compound & symmetry & theory & result \\
\hline
Ba$_5$Au$_3$ & C2/m & r2SCAN & cell volume V (32 atoms) 1255 Å³; volume per atom 39.23 Å³ \\
Fe$_3$PtNi$_4$ & Cmmm & PBEsol & cell volume V (16 atoms) 182.5 Å³; volume per atom 11.41 Å³ \\
Ag$_2$In$_2$TeSe$_3$ & C2 & HSE06 & cell volume V 475.0 Å³; number of atoms in the cell 16 \\
TbInSiO$_5$ & C2/c & r2SCAN & cell volume V (Z = 8) 789.1 Å³ \\
Sr$_2$ThSi$_4$O$_{12}$ & P4/nbm & r2SCAN & cell volume V (38 atoms) 523.6 Å³ \\
MoCu$_2$ & R-3m & BEEF-vdW & cell volume V (hexagonal axes) 124.4 Å³; number of formula units Z 3 \\
Y2TiIn2 & Immm & r2SCAN & cell volume V (10 atoms) 262.5 Å³ \\
PdCuGa$_2$ & P4/mmm & mBEEF & cell volume V 55.32 Å³; number of atoms in the cell 4; volume per atom 13.83 Å³ \\
BaLa5Sb6 & C2/m & PBEsol & cell volume V 834.1 Å³; number of atoms in the cell 24; volume per atom 34.76 Å³ \\
cotunnite-type BaI$_2$ & - & PBEsol & cell volume V (Z = 4) 488.7 Å³ \\
Ag$_3$ReO$_6$ & R-3 & r2SCAN & cell volume V (hexagonal axes) 778.2 Å³; number of formula units Z 6 \\
SnGeO$_2$ & P4/nmm & rev-vdW-DF2 & cell volume V 128.3 Å³; number of formula units Z 2 \\
ZrNb2Se4Te2 & P3m1 & r2SCAN+rVV10+SOC & cell volume V (9 atoms) 222.3 Å³ \\
B19 TiPt & - & r2SCAN & cell volume V 61.65 Å³; number of formula units Z 2; volume per atom 15.41 Å³ \\
Ruddlesden-Popper Sr$_2$SnO$_4$ & I4/mmm & PET-MAD-S 1.6 (machine-learned potential) & cell volume V 208.1 Å³; number of formula units Z 2 \\
Mg$_4$CoV$_3$P$_{16}$O$_{48}$ & P-1 & r2SCAN+U & cell volume V (Z = 1) 865.4 Å³ \\
Hf$_3$Se$_4$Te$_2$ & C2/m & optPBE-vdW & cell volume V (18 atoms) 513.3 Å³ \\
zinc-blende InSb & F-43m & rev-vdW-DF2 & cell volume V 285.8 Å³; number of formula units Z 4; volume per atom 35.72 Å³ \\
ZrPdAuSn & F-43m & PET-MAD-S 1.6 (machine-learned potential) & cell volume V (Z = 4) 301.2 Å³ \\
pyrochlore-type Pd$_2$In$_2$O$_7$ & - & r2SCAN & cell volume V (88 atoms) 983.0 Å³ \\
PbInCl$_3$ & R3c & r2SCAN+rVV10 & cell volume V (hexagonal axes, 30 atoms) 865.8 Å³; volume per atom 28.86 Å³ \\
Ba(PF6)2 & P-421m & HSE06+D3 & cell volume V (30 atoms) 438.3 Å³; volume per atom 14.61 Å³ \\
InGaAl2P3As & Cm & PBEsol & cell volume V 352.9 Å³; number of atoms in the cell 16; volume per atom 22.05 Å³ \\
W$_2$ZrC$_3$ & P-3m1 & PBEsol & cell volume V 65.65 Å³; number of atoms in the cell 6; volume per atom 10.94 Å³ \\
Li$_5$TiAg$_4$ & P4/nmm & r2SCAN & cell volume V 326.2 Å³; number of formula units Z 2 \\
cubic perovskite BaNbO$_3$ & - & PBE & cell volume V (Z = 1) 69.98 Å³ \\
SrLaFe$_2$O$_6$ & Fm-3m & HSE06 & cell volume V 465.1 Å³; number of formula units Z 4 \\
Rh3PtH & Pm-3m & r2SCAN & cell volume V 59.10 Å³; number of formula units Z 1; volume per atom 11.82 Å³ \\
Sc$_4$ZnGa & P-6m2 & r2SCAN & cell volume V (Z = 1) 122.3 Å³; volume per atom 20.39 Å³ \\
CrNiAs2 & Pnnm & r2SCAN & cell volume V 123.9 Å³; number of formula units Z 2 \\
Na$_2$In & Cmcm & r2SCAN+rVV10 & cell volume V 320.4 Å³; number of formula units Z 4; volume per atom 26.70 Å³ \\
Sc2WO5 & P42/m & r2SCAN & cell volume V (Z = 4) 373.1 Å³ \\